First-principles data

Compound	Symmetry	Functional	Unit cell volume [Å³]	Number of formula units Z	Volume per atom [Å³]
In4NP2As	Cm	DFT (r2SCAN)	375.6	2	23.48